crystal & space group & functional & remark & result \\
\hline
InGaAlP3 & Imm2 & GFN1-xTB (tight binding) & - & conventional cell volume 277.7 Å³; number of formula units Z 2; volume per atom 23.14 Å³ \\
Mo$_{2}$O$_{4}$(P$_{2}$O$_{7}$) & Pnma & r2SCAN & - & conventional cell volume (Z = 4) 850.8 Å³; volume per atom 14.18 Å³ \\
half-Heusler TaRuSb & - & PET-OMat-S+D3(BJ) (machine-learned potential) & - & conventional cell volume 230.6 Å³; number of atoms in the cell 12 \\
CsRb$_{2}$AgF$_{4}$ & Imm2 & LDA & - & conventional cell volume (16 atoms) 322.0 Å³ \\
HfW3C2N2 & C2/m & HISS & - & conventional cell volume (Z = 2) 169.8 Å³; volume per atom 10.61 Å³ \\
Ba$_{6}$Pd$_{3}$Ag & P2$_{1}$/m & r2SCAN & - & conventional cell volume 788.2 Å³; number of formula units Z 2; volume per atom 39.41 Å³ \\
Y$_{2}$Pt$_{6}$GaB & R$\bar{3}$m & r2SCAN & - & conventional cell volume (hexagonal axes) 525.0 Å³; number of formula units Z 3 \\
K$_{3}$Ag$_{3}$Sb$_{2}$ & R$\bar{3}$m & r2SCAN+D3(BJ) & - & conventional cell volume (hexagonal axes, Z = 3) 719.7 Å³; volume per atom 29.99 Å³ \\
ZnNiP & P4/nmm & HSE06 & - & conventional cell volume (Z = 2) 78.42 Å³ \\
TiCo$_{4}$Cu & F$\bar{4}$3m & PBEsol & - & conventional cell volume 274.8 Å³; number of formula units Z 4; volume per atom 11.45 Å³ \\
CoNiCu3 & R3m & MACE-MPA-0 (machine-learned potential) & - & conventional cell volume (hexagonal axes) 171.8 Å³; number of formula units Z 3; volume per atom 11.46 Å³ \\
HgAsP & R3m & MACE-MPA-0 (machine-learned potential) & doubtful: it relaxed to a cell whose proportions differ from the given one's by over 8% & conventional cell volume (hexagonal axes) 258.7 Å³; number of formula units Z 3 \\
Ga$_{4}$As$_{2}$PSb & I$\bar{4}$ & GFN1-xTB (tight binding) & - & conventional cell volume 395.9 Å³; number of formula units Z 2 \\
Au$_{2}$Cu$_{3}$ & I4/mmm & PBEsol & - & conventional cell volume 135.9 Å³; number of formula units Z 2; volume per atom 13.59 Å³ \\
rock-salt NbC & Fm-3m & vdW-DF3-opt1 & - & conventional cell volume (8 atoms) 89.17 Å³ \\
Ga$_{6}$P$_{5}$As & P$\bar{4}$m2 & SevenNet-0 (machine-learned potential) & - & conventional cell volume (12 atoms) 255.1 Å³; volume per atom 21.26 Å³ \\